Computed values

Calculations on the (100) surface of Ta2SrO6 in No. 62 (outermost layer 2 O, subsurface Sr) with r²SCAN yield an outward shift δz of outer O atoms with respect to mid-slab of 0.06 Å. Calculations on Ti7B3 in No. 12 with r²SCAN yield a density ρ of 4.57 g cm⁻³, an energy above the convex hull of competing phases of 28 meV atom⁻¹, a cohesive energy E_c of 5.64 eV/atom and a density of states at the Fermi level of 0.49 per eV per atom.